DFT results

With DFT (r2SCAN), we obtain for Pt<sub>2</sub>AuZn<sub>8</sub> in Immm a Re(ε) at 633 nm of -16 and an imaginary part of the dielectric function at 633 nm of 15.
With DFT (r2SCAN), we obtain for Hf<sub>3</sub>Ni<sub>2</sub>Zn<sub>3</sub> in P-62m a Re(ε) at 633 nm of -3.5 and an imaginary part of the dielectric function at 633 nm of 23.